Simulation summary

formula & theory & result \\
\hline
C2/m Nb6C5(021) on P4mm PbTiO3(100) & r²SCAN+rVV10 & shortest nearest-neighbor distance across the interface 2.02 angstrom; interfacial dipole energy -0.09 eV \\
GeO$_{2}$ (10-10) (P3$_{1}$21) on top of CaPdF$_{6}$ (01-12) (R-3) & r²SCAN+rVV10 & shortest nearest-neighbor distance across the interface 1.86 angstrom \\
R-3m Sb(0001) on Pna21 CdP2(100) & r²SCAN+rVV10 & shortest nearest-neighbor distance across the interface 2.86 angstrom; interfacial dipole energy 0.12 eV \\
Hf$_{5}$Te$_{4}$ (100) (I4/m) on top of CuAlTe$_{2}$ (110) (I-42d) & r²SCAN+rVV10 & shortest nearest-neighbor distance across the interface 2.63 angstrom; interfacial dipole energy -1.13 eV \\
ZrMo$_{2}$ (111) (Fd-3m) on top of In$_{4}$Te$_{3}$ (010) (Pnnm), lattice match 2 & r²SCAN+rVV10 & shortest nearest-neighbor distance across the interface 2.67 angstrom; interfacial dipole energy -0.495 eV \\
W$_{2}$C (010) (Pbcn) on top of Ta$_{5}$B$_{6}$ (010) (Cmmm) & r²SCAN+rVV10 & shortest nearest-neighbor distance across the interface 1.62 angstrom \\
Mo (111) (Im-3m) on top of ZnS (0001)A (P6$_{3}$mc) [4H polytype] & r²SCAN+rVV10 & shortest nearest-neighbor distance across the interface 2.36 angstrom; interfacial dipole energy -0.910 eV \\
RuB$_{2}$ (001) (Pmmn) on top of BiVO$_{4}$ (010) (Pbcn) & r²SCAN+rVV10 & shortest nearest-neighbor distance across the interface 2.07 angstrom; interfacial dipole energy -2.03 eV \\
GeO$_{2}$ (10-11) (P3$_{1}$21) on top of Li$_{2}$Se (110) (Fm-3m) & r²SCAN+rVV10 & shortest nearest-neighbor distance across the interface 1.84 angstrom \\
Al (100) (Fm-3m) on top of PbSe (100) (Fm-3m) & r²SCAN+rVV10 & shortest nearest-neighbor distance across the interface 2.72 angstrom \\
Au (111) (Fm-3m) on top of B (10-11) (R-3m) & r²SCAN+rVV10 & shortest nearest-neighbor distance across the interface 2.12 angstrom; interfacial dipole energy 0.365 eV \\
CuAl (001) (C2/m) on top of HfSe$_{2}$ (0001) (P-3m1) & r²SCAN+rVV10 & shortest nearest-neighbor distance across the interface 2.39 angstrom; interfacial dipole energy -0.59 eV \\
Si$_{2}$N$_{2}$O (100) (Cmc2$_{1}$) on top of Nb$_{2}$O$_{5}$ (100) (C2/c) & r²SCAN+rVV10 & shortest nearest-neighbor distance across the interface 1.63 angstrom \\
Im-3m Ta(100) on Pnma GeSe(100) & r²SCAN+rVV10 & shortest nearest-neighbor distance across the interface 2.48 angstrom; interfacial dipole energy 0.283 eV \\
Au (111) (Fm-3m) on top of Sb$_{2}$Te$_{2}$Se (0001) (R-3m) & r²SCAN+rVV10 & shortest nearest-neighbor distance across the interface 2.89 angstrom; interfacial dipole energy 0.947 eV \\
Nb$_{3}$Pt (100) (Pm-3n) on top of BeTe (110) (F-43m) & r²SCAN+rVV10 & shortest nearest-neighbor distance across the interface 2.30 angstrom; interfacial dipole energy 0.10 eV \\
Ti$_{2}$AlC (0001) (P6$_{3}$/mmc) on top of MgSiAs$_{2}$ (110) (I-42d) & r²SCAN+rVV10 & shortest nearest-neighbor distance across the interface 2.50 angstrom; interfacial dipole energy 0.58 eV \\
TaN (10-10) (P-62m) on top of Fe$_{2}$O$_{3}$ (0001) (R-3c) & r²SCAN+rVV10 & shortest nearest-neighbor distance across the interface 1.96 angstrom; interfacial dipole energy 1.22 eV \\
Im-3m Nb(110) on P212121 Ag2GeO3(011) & r²SCAN+rVV10 & shortest nearest-neighbor distance across the interface 2.03 angstrom; interfacial dipole energy -0.275 eV \\
Lu (10-11) (P6$_{3}$/mmc) on top of CuAlSe$_{2}$ (101) (I-42d) & r²SCAN+rVV10 & shortest nearest-neighbor distance across the interface 2.60 angstrom; interfacial dipole energy -0.57 eV \\
Fm-3m K2PdCl6(111) on Fd-3m C(111) & r²SCAN+rVV10 & shortest nearest-neighbor distance across the interface 1.79 angstrom \\
YGe (001) (Cmcm) on top of MoS$_{2}$ (0001) (R3m) & r²SCAN+rVV10 & shortest nearest-neighbor distance across the interface 2.82 angstrom; interfacial dipole energy -1.45 eV \\
GeO$_{2}$ (100) (P4$_{2}$/mnm) on top of Cu$_{2}$O (110) (Pn-3m) & r²SCAN+rVV10 & shortest nearest-neighbor distance across the interface 1.86 angstrom \\
ZrNi$_{3}$ (10-10) (P6$_{3}$/mmc) on top of Si$_{2}$N$_{2}$O (010) (Cmc2$_{1}$) & r²SCAN+rVV10 & shortest nearest-neighbor distance across the interface 1.90 angstrom; interfacial dipole energy -1.22 eV \\